Formula  Space group  Theory  Result
ordered Zr2N2Te0.75Se0.25  Imm2  PET-OMAD-S (machine-learned potential)  unit cell volume 640.1 Å³; number of atoms in the cell 40; volume per atom 16.00 Å³
CdTi2SnO6  R3  PET-OMat-S (machine-learned potential)  unit-cell volume (hexagonal axes, 30 atoms) 390.3 Å³
Cs2K2BeAs2  R-3m  LDA+SOC  unit cell volume (hexagonal axes) 744.6 Å³; number of atoms in the cell 21
Cs2WSCl5  I4mm  r2SCAN+U+rVV10  cell volume V (18 atoms) 528.3 Å³
BaSrLa2Sc2HfRu2As2O8  I4mm  r²SCAN  volume of the conventional unit cell (38 atoms) 588.2 Å³; volume per atom 15.48 Å³
CaSb4  P21/c  GGA-PBEsol  volume of the unit cell (10 atoms) 349.2 Å³; volume per atom 34.92 Å³
LaPdInGa2  Imm2  PET-OMat-S (machine-learned potential)  volume of the conventional unit cell (10 atoms) 221.1 Å³; volume per atom 22.11 Å³
In2HfTaSi2  P-3m1  GGA-PBE  volume of the conventional unit cell 112.0 Å³; number of formula units Z 1
magnesium dibromide  R-3m  r2SCAN+D3(BJ)  conventional cell volume (hexagonal axes, 9 atoms) 239.2 Å³
FeCoNi2  Pmmn  r²SCAN  volume of the unit cell 86.64 Å³; number of formula units Z 2; volume per atom 10.83 Å³
vacancy-ordered double perovskite Rb2SnCl6  Fm-3m  GGA-PBEsol  unit cell volume (Z = 4) 1027 Å³
alpha-cadmium(II) sulfate  Pmn21  r2SCAN+rVV10  conventional cell volume (12 atoms) 143.8 Å³; volume per atom 11.98 Å³
Ac2BiSbO2  P-4m2  r2SCAN+rVV10  volume of the unit cell (Z = 1) 160.0 Å³
Hf3Ir2Pt7  P4/mmm  r²SCAN  cell volume 190.4 Å³; number of formula units Z 1; volume per atom 15.87 Å³
beta1-NdMg3  -  r²SCAN  unit cell volume (Z = 4) 405.8 Å³
CsNaRu2O6  C2/m  r2SCAN+rVV10  cell volume V 338.4 Å³; number of formula units Z 2